* MgNiO2 (No. 166): PET-OMat-S (machine-learned potential) unit cell volume (hexagonal axes) 113.9 Å³, number of atoms in the cell 12, volume per atom 9.493 Å³
* Zn3Mn5O12 (No. 1): PBE unit cell volume 200.4 Å³, number of formula units Z 1, volume per atom 10.02 Å³
* TaW3V4Ge4 (No. 107): PBEsol unit cell volume (Z = 2) 346.6 Å³
* Ba2NiTeO6 (No. 166): r2SCAN+U unit cell volume (hexagonal axes, Z = 6) 839.4 Å³
* calcite CaCO3: PBE+D3 unit cell volume (hexagonal axes) 373.6 Å³, number of atoms in the cell 30, volume per atom 12.45 Å³
* LaSe2 (No. 129): r2SCAN-L (remark: doubtful: the cell isn't fully relaxed) unit cell volume 155.0 Å³, number of atoms in the cell 6, volume per atom 25.83 Å³
* Pr2O2S (No. 164): PBEsol unit cell volume (Z = 1) 87.26 Å³
* CaRh2B2 (No. 70): PBEsol unit cell volume (40 atoms) 565.8 Å³